First-principles data

formula & symmetry & system & method & result \\
\hline
orthorhombic InAu$_{4}$Sb$_{3}$ & #65 & -0.75% biaxial strain in the (010) plane & DFT (r2SCAN) & D(E) averaged from about 0.2 eV below to about 0.2 eV above E$_{F}$ 0.451 states/eV per atom; energy relative to the unstrained structure 1.540 meV/atom; mean biaxial stress (tension positive) -1.310 GPa \\
tetragonal Ni$_{4}$Mn$_{2}$NbTa & #123 & - & DFT (r2SCAN) & D(E) averaged from about 0.2 eV below to about 0.2 eV above E$_{F}$ 0.654 states/eV per atom; spin polarization near the Fermi level -52.92 %; largest local spin magnetic moment μ$_{spin}$ 3.047 μB \\
tetragonal Ga$_{6}$AuCa & #123 & at 10 GPa & vdW-DF & D(E) averaged from about 0.2 eV below to about 0.2 eV above E$_{F}$ 0.214 states/eV per atom \\
trigonal Ga$_{2}$AgPt$_{2}$ & #164 & - & DFT-PBEsol & D(E) averaged from about 0.2 eV below to about 0.2 eV above E$_{F}$ 0.340 states/eV per atom \\
tetragonal NiPt$_{2}$Ti & #123 & - & hybrid DFT (HSE06) & D(E) averaged from about 0.2 eV below to about 0.2 eV above E$_{F}$ 0.159 states/eV per atom; mean carrier speed at the Fermi energy 4.256 10⁵ m/s \\
Ca2Ni2GaSn3 & Cm & at 0.5 GPa & hybrid DFT (HSE06) & D(E) averaged from about 0.2 eV below to about 0.2 eV above E$_{F}$ 0.298 states/eV per atom \\
tetragonal AlZn$_{2}$MgCa & #119 & - & DFT-PBEsol & D(E) averaged from about 0.2 eV below to about 0.2 eV above E$_{F}$ 0.495 states/eV per atom; Drude ħω_p (rms average over x, y and z) 6.208 eV; unscreened plasma energy in the basal plane 6.043 eV; c-axis Drude plasma frequency 6.526 eV; direction-averaged ρλ 10.54 10⁻¹⁶ Ω m²; ρλ perpendicular to the c-axis 10.48 10⁻¹⁶ Ω m² \\
CoPd5Si3 & I-4m2 & - & hybrid DFT (HSE06) & D(E) averaged from about 0.2 eV below to about 0.2 eV above E$_{F}$ 0.201 states/eV per atom \\
tetragonal Pt$_{3}$CaB & #99 & - & optPBE-vdW & D(E) averaged from about 0.2 eV below to about 0.2 eV above E$_{F}$ 0.348 states/eV per atom \\
tetragonal Sn$_{2}$Co & #140 & -3% uniaxial strain along [110] & SG4 & D(E) averaged from about 0.2 eV below to about 0.2 eV above E$_{F}$ 0.497 states/eV per atom; energy relative to the unstrained structure 10.57 meV/atom; σ (uniaxial, tension positive) -6.194 GPa \\
orthorhombic Zr$_{4}$Sn$_{3}$HfP$_{2}$ & #69 & - & hybrid DFT (HSE06) & D(E) averaged from about 0.2 eV below to about 0.2 eV above E$_{F}$ 0.631 states/eV per atom \\
hexagonal SnGe & #187 & +0.75% uniaxial strain along [0001] & HISS & D(E) averaged from about 0.2 eV below to about 0.2 eV above E$_{F}$ 0.009 states/eV per atom \\
tetragonal AgZnCaSi$_{2}$ & #119 & - & AM05 & D(E) averaged from about 0.2 eV below to about 0.2 eV above E$_{F}$ 0.205 states/eV per atom \\
tetragonal W$_{3}$Nb$_{2}$Al & #123 & - & SCAN+rVV10 & D(E) averaged from about 0.2 eV below to about 0.2 eV above E$_{F}$ 0.658 states/eV per atom \\
cubic RhW$_{2}$Ta & #225 & - & DFT (r2SCAN) & D(E) averaged from about 0.2 eV below to about 0.2 eV above E$_{F}$ 1.344 states/eV per atom; mean carrier speed at the Fermi energy 2.704 10⁵ m/s \\
tetragonal CoAu$_{2}$Sr$_{2}$O$_{2}$S$_{2}$ & #139 & - & DFT (r2SCAN) & D(E) averaged from about 0.2 eV below to about 0.2 eV above E$_{F}$ 0.140 states/eV per atom; spin polarization near the Fermi level -32.68 %; largest local spin magnetic moment μ$_{spin}$ 2.422 μB \\